DFT results

* barium yttrium niobium oxide Ba2YNbO6 (I4/m): r2SCAN shifted to the HSE06 gap ordinary index no at 589 nm (E ⊥ c) 2.10, refractive index nc at 589 nm 2.11
* Cs2RaAm2O7 (I4/mmm): r2SCAN shifted to the HSE06 gap ordinary index no at 589 nm (E ⊥ c) 2.22, refractive index nc at 589 nm 2.27
* potassium lanthanum palladium oxide KLaPdO3 (C2/m): r2SCAN shifted to the HSE06 gap index of refraction at 589 nm for light polarized 4° from the c-axis 2.03, refractive index at 589 nm for light polarized almost perpendicular to the bc plane 2.30, refractive index along the b axis at 589 nm 2.42
* lithium strontium calcium chloride Li2SrCaCl6 (R3): r2SCAN+rVV10 shifted to the HSE06 gap ordinary index no at 589 nm (E ⊥ c) 1.72, refractive index nc at 589 nm 1.70
* ThVO4Cl (C2/m): r2SCAN shifted to the HSE06 gap refractive index along the b axis at 589 nm 1.95, index of refraction at 589 nm for light polarized 3° from the c-axis 2.10, refractive index at 589 nm for light polarized almost perpendicular to the bc plane 2.13
* Cs2U3MoO12 (R-3m): r2SCAN+U shifted to the HSE06 gap ordinary index no at 589 nm (E ⊥ c) 2.25, refractive index nc at 589 nm 3.07
* zinc manganese oxide ZnMn3O7 (R-3): r2SCAN+U shifted to the HSE06 gap ordinary index no at 589 nm (E ⊥ c) 2.60, refractive index nc at 589 nm 2.23
* C11H10N2O2 (P21): r2SCAN+rVV10 shifted to the HSE06 gap refractive index along the b axis at 589 nm 1.71, index of refraction at 589 nm for light polarized 24° from the c-axis 1.74, refractive index n at 34° from [100] (λ = 589 nm) 2.01
* C30H34N8O8 (P-1): r2SCAN+rVV10 shifted to the HSE06 gap refractive index at 589 nm for light polarized at 35° to b 1.53, refractive index n at 8° from [100] (λ = 589 nm) 1.85, index of refraction at 589 nm for light polarized 45° from the c-axis 2.20
* NaPu2F7 (R-3m): r2SCAN shifted to the HSE06 gap ordinary index no at 589 nm (E ⊥ c) 1.53, refractive index nc at 589 nm 1.57
* K3Li2IO6 (C2/m): r2SCAN shifted to the HSE06 gap refractive index at 589 nm for light polarized almost perpendicular to the bc plane 1.64, index of refraction at 589 nm for light polarized 3° from the c-axis 1.66, refractive index along the b axis at 589 nm 1.66
* NbHSeS (R3m): r2SCAN+rVV10 shifted to the HSE06 gap ordinary index no at 589 nm (E ⊥ c) 3.77, refractive index nc at 589 nm 3.26
* C6H3KN8O9 (P-1): r2SCAN+rVV10 shifted to the HSE06 gap refractive index at 589 nm for light polarized at 37° to b 1.64, index of refraction at 589 nm for light polarized 45° from the c-axis 2.04, refractive index n at 49° from [100] (λ = 589 nm) 2.18
* lithium nickel tin oxide Li5Ni3Sn2O10 (P-1): r2SCAN+U shifted to the HSE06 gap refractive index n at 38° from [100] (λ = 589 nm) 1.21, refractive index at 589 nm for light polarized at 25° to b 1.81, index of refraction at 589 nm for light polarized 32° from the c-axis 1.97
* Sr2MnAs2 (Ibam): r2SCAN+rVV10 shifted to the HSE06 gap real part of the refractive index for E ∥ a at 589 nm 3.72, refractive index along the b axis at 589 nm 3.71, refractive index nc at 589 nm 4.06
* RbSmGeSe4 (P212121): r2SCAN+rVV10 shifted to the HSE06 gap real part of the refractive index for E ∥ a at 589 nm 2.61, refractive index along the b axis at 589 nm 2.59, refractive index nc at 589 nm 2.44